r²SCAN+rVV10 gives Er₄GaTe₃ [Cmmm, #65] a unit cell volume of 440.6 Å³, a number of atoms in the cell of 16 and a volume per atom of 27.54 Å³.